Simulation summary

When ε-Ag₂V₄O₁₁ is calculated with DFT-r2SCAN, the thermal expansion coefficient along the a axis at 300 K is 29.0 10⁻⁶/K, the b-axis CTE at 300 K is -3.0 10⁻⁶/K and the lattice thermal expansion coefficient (1/c)(dc/dT) at 300 K is 36.0 10⁻⁶/K.
When La₃V₂N₆ in I4/mmm, No. 139 is calculated with DFT-r2SCAN, the thermal expansion coefficient along the a axis at 300 K is 8.5 10⁻⁶/K, the b-axis CTE at 300 K is 8.5 10⁻⁶/K and the lattice thermal expansion coefficient (1/c)(dc/dT) at 300 K is 9.5 10⁻⁶/K.